DFT results

We ran r²SCAN+rVV10 on ZnTi₂Sn₂O₇ (C2/c) and found that its layer exfoliation energy is 30.7 meV Å⁻², its energy of exfoliation is 95 meV per atom and its exfoliation energy of the unrelaxed monolayer is 37.2 meV Å⁻².

When Sb3PoBr7 (Cm) is calculated with r²SCAN+rVV10, the layer exfoliation energy is 13.4 meV Å⁻², the energy of exfoliation is 71 meV per atom, the vacuum level shift ΔE_vac across the layer is 0.56 eV and the monolayer thickness t (top to bottom atomic plane) is 3.80 Å.

We ran r²SCAN+rVV10 on PtSeS (P2₁/m) and found that its layer exfoliation energy is 21.4 meV Å⁻², its energy of exfoliation is 82 meV per atom and its monolayer E_vac − E_VBM is 6.20 eV.

When magnesium diiodide (P3̄m1) is calculated with r²SCAN+rVV10, the layer exfoliation energy is 11.8 meV Å⁻², the energy of exfoliation is 59 meV per atom and the monolayer E_vac − E_VBM is 6.74 eV.

When InZrS2 (P3m1) is calculated with r²SCAN+rVV10, the layer exfoliation energy is 35.4 meV Å⁻², the energy of exfoliation is 98 meV per atom, the exfoliation energy E_exf referenced to a more stable stacking sequence is 37.7 meV Å⁻², the monolayer density of states at the Fermi level is 0.43 per eV per atom and the vacuum level shift ΔE_vac across the layer is 1.69 eV.

We ran r²SCAN+rVV10 on vanadium(IV) sulfide (P6₃/mmc) and found that its layer exfoliation energy is 21.5 meV Å⁻², its energy of exfoliation is 63 meV per atom, its exfoliation energy E_exf referenced to a more stable stacking sequence is 21.7 meV Å⁻² and its monolayer E_vac − E_VBM is 6.30 eV.

When MnPtTe4 (C2/m) is calculated with r²SCAN+rVV10, the layer exfoliation energy is 26.1 meV Å⁻², the energy of exfoliation is 121 meV per atom and the monolayer E_vac − E_VBM is 4.65 eV.

When uranium(IV) phosphite (P3̄m1) is calculated with r²SCAN+rVV10, the layer exfoliation energy is 16.8 meV Å⁻², the energy of exfoliation is 44 meV per atom and the monolayer E_vac − E_VBM is 4.34 eV.